First-principles data

When TaNbInC in P-6m2 is calculated with PET-MAD-S 1.6 (machine-learned potential), the volume is 15.7 Å³ per atom. We ran r2SCAN on Ga1 Pd2 Si1 Sr1 in P4/nmm, #129 and found that its E$_{f}$ is -0.77 eV atom⁻¹. When a Mg1 O15 Zr7(1-10) slab in P-1, #2 is calculated with r2SCAN, the E$_{surf}$ is 1.24 J m-2. When Bi1 Cl6 V1 in R-3, #148 is calculated with r2SCAN, the largest single-site spin moment (m$_{max}$) is 1.861 μB. When As1 Be2 Ge2 P3 in C2, #5 is calculated with r2SCAN, the α$_{a}$ (300 K) is 5.7 ×10⁻⁶ K⁻¹, the axial thermal expansivity (1/b)(db/dT) at room temperature is 5.1 ×10⁻⁶ K⁻¹ and the linear thermal expansion coefficient along the c axis at room temperature is 5.2 ×10⁻⁶ K⁻¹. We ran r2SCAN on Nb1 Se4 V2 in C2/m, #12 and found that its shear modulus μ is 50.5 GPa, its elastic modulus is 123 GPa, its Poisson's ratio (μ) is 0.22, its theoretical density is 6.00 g cm⁻³, its B is 71.3 GPa and its A^U is 0.30. We ran r2SCAN+U on Mn2Pd3O8 in C2/m (at 600 K) and found that its median MFP of heat-carrying phonons is 35 nm, its median velocity of the phonons responsible for heat conduction is 3.3 km/s and its median heat-carrier lifetime is 9.2 ps. When BaPdPtZn in R3m is calculated with r2SCAN, the bare Drude plasma energy is 4.63 eV, the smallest eigenvalue of the unscreened plasma frequency tensor is 2.94 eV, the ħω of the lowest plasmon is 6.34 eV, the −Re(ε)/Im(ε) at a wavelength of 633 nm is 0.17, the absorptance averaged over the solar spectrum in the opaque limit is 46 % and the visible light transmittance of a 10 nm film is 43 %. When Al1 C3 Ga2 Zr6 in C2/m, #12 is calculated with r2SCAN, the theoretical density is 6.096 g cm⁻³, the average nearest-neighbour interatomic distance is 2.468 Å, the unit-cell parameter a is 5.761 Å, the cell parameter along the b axis is 9.977 Å, the length of lattice vector c is 7.361 Å and the β angle of the conventional unit cell is 105.1 deg. When monoclinic CeTaO4 in P21/c is calculated with r2SCAN+U, the V$_{zz}$(Ta) is 10.2 ×10²¹ V/m², the tantalum electric field gradient (EFG) asymmetry parameter is 0.61, the absolute value of the nuclear quadrupole coupling constant of tantalum is 782 MHz and the Ta NQR frequency ν$_{NQR}$ (highest line) is 161 MHz. When ordered BaMg$_{0.75}$Zn$_{0.25}$ in Pmm2, #25 is calculated with r2SCAN, the Drude plasma frequency is 2.29 eV, the √⟨v_F²⟩ is 3.21 ×10⁵ m/s, the ρ$_{0}$ × λ is 33.1 ×10⁻¹⁶ Ω m², the lowest Drude plasma frequency is 1.25 eV, the maximum plasma frequency is 2.92 eV and the ρ × λ (best axis) is 20.4 ×10⁻¹⁶ Ω m². When Al2 Ba1 Ga1 Mg1 in Imm2, #44 is calculated with r2SCAN, the imaginary part of the interband dielectric function at 3 eV is 17 and the imaginary part of the interband dielectric function at 5 eV is 4.1. We ran r2SCAN on Al1 Nb1 O3 in C2/m, #12 and found that its bulk modulus B is 202 GPa. When Au1 Br8 Cl16 Cs7 Pt4 in Cmm2, #35 is calculated with HSEsol, the E$_{f}$ is -1.20 eV atom⁻¹. We ran MACE-MPA-0 (machine-learned potential) on Ag1 Au1 Cs2 Te2 in Amm2, #38 and found that its volume is 38.6 Å³ per atom. When B$_{2}$S$_{3}$ (boron trisulfide) in Imm2, #44 is calculated with r2SCAN, the calculated band gap is 1.17 eV. In experiments on B2S3 (phase not stated), the band gap is 3.7 eV. When Ag1 Cu4 La2 Sn3 in P-4m2, #115 is calculated with r2SCAN, the V$_{zz}$(La) is 3.37 ×10²¹ V/m², the lanthanum electric field gradient (EFG) asymmetry parameter is 0.81, the absolute value of the nuclear quadrupole coupling constant of lanthanum is 16.8 MHz, the La NQR frequency ν$_{NQR}$ (highest line) is 3.34 MHz, the V$_{zz}$(Ag) is 10.1 ×10²¹ V/m² and the silver electric field gradient (EFG) asymmetry parameter is 0.00. We ran r2SCAN on Ga1 Ge1 Mn2 Ru4 in R-3m, #166 and found that its number of electrons in occupied 4p states per Ga atom is 2.3, its occupied Ga 4p band center relative to the Fermi level is -3.82 eV, its number of electrons in occupied 4s states per Ge atom is 1.3, its occupied Ge 4s band center relative to the Fermi level is -9.89 eV, its number of electrons in occupied 4p states per Ge atom is 2.8 and its occupied Ge 4p band center relative to the Fermi level is -4.54 eV. We ran LDA on K2AsF5 in I4mm and found that its frequency of the lowest Γ-point optical mode (negative values denote imaginary frequencies) is 61.78 cm-1, its ⟨ε$_{∞}$⟩ is 2.336, its direction-averaged n(0) is 1.528 and its double refraction (n$_{e}$ − n$_{o}$) is -0.062. When Fe1 Pd3 Pt4 in I4/mmm, #139 is calculated with r2SCAN, the saturation magnetisation μ_0M_s is 0.61 T and the degree of spin polarisation at the Fermi energy is -33 %. We ran r2SCAN+rVV10 on Fm-3m PbSe(100) on P63/mmc LiO(10-12) and found that its work of separation (WoS) is 0.69 J m-2, its shortest nearest-neighbour distance across the interface is 2.45 Å and its interfacial dipole shift is 0.41 eV. We ran r2SCAN on NaH$_{3}$Se$_{2}$O$_{6}$ (sodium trihydrogen selenite) in P2$_{1}$/c, #14 and found that its effective mass of holes at 28° to the bc-plane normal is 3.2 m_e, its effective mass of holes in a direction inclined at 10° to [10−1] is 9.3 m_e and its m$_{h}$* (∥ b) is 10 m_e. We ran r2SCAN on Ga3 Ni1 Rh2 Ti3 in P-62m, #189 and found that its imaginary part of the interband dielectric function at 0.5 eV is 22, its imaginary part of the interband dielectric function at 0.75 eV is 31, its imaginary part of the interband dielectric function at 1 eV is 47, its imaginary part of the interband dielectric function at 1.25 eV is 41, its imaginary part of the interband dielectric function at 1.5 eV is 34 and its imaginary part of the interband dielectric function at 2 eV is 28. We ran r2SCAN on Eu2 Ge1 O5 in C2/c, #15 and found that its V$_{zz}$(Ge) is 3.84 ×10²¹ V/m², its germanium electric field gradient (EFG) asymmetry parameter is 0.88, its absolute value of the nuclear quadrupole coupling constant of germanium is 18.2 MHz and its Ge NQR frequency ν$_{NQR}$ (highest line) is 2.84 MHz. When Ba2Au4ZnSi3 in P-4m2 is calculated with r2SCAN, the N(E$_{F}$) including spin-orbit coupling is 0.37 per eV per atom. We ran r2SCAN on Mn1 Ni15 Sn4 in P4/mmm, #123 and found that its N(E$_{F}$) including spin-orbit coupling is 0.61 per eV per atom. We ran PBEsol on Lu1 N1 O2 Si1 in Imma, #74 and found that its strong-absorption onset (α = 10 μm⁻¹) is 4.738 eV, its reflectance at 589 nm is 17.54 %, its 589 nm refractive index is 2.441, its Im(ñ) at 589 nm is 0.001, its 193 nm refractive index is 2.971 and its Im(ñ) at 193 nm is 1.215. When In3AsS2 in Immm is calculated with r2SCAN, the CIE L* is 57, the CIELAB red-green coordinate a* is 7, the CIELAB yellow-blue coordinate b* is -16 and the C* value in CIELAB color space is 17. When Ag2 La2 O2 S1 Te1 in P4mm, #99 is calculated with r2SCAN, the average ħω_LO is 35 meV. We ran LDA on LaInGe2 in P-3m1 and found that its E$_{f}$ is -0.49 eV atom⁻¹. We ran r2SCAN+rVV10 shifted to the HSE06 gap on TlTmSnBr6 in P312 (remark: 4f levels left out) and found that its optical absorption edge at 1 μm⁻¹ (direct transitions only) is 4.00 eV, its calculated onset energy in excess of the band gap E$_{g}$ is 0.08 eV, its optical absorption edge at 10 μm⁻¹ (direct transitions only) is 4.10 eV, its direct absorption coefficient at 589 nm is 0.00 per μm and its maximum theoretical PV efficiency for a 0.5-micrometer-thick absorber (direct absorption only) is 0.0 %. When MgMnF6 in R-3 is calculated with r2SCAN+U, the heat capacity per unit mass at constant volume and 298 K is 0.809 J/g·K.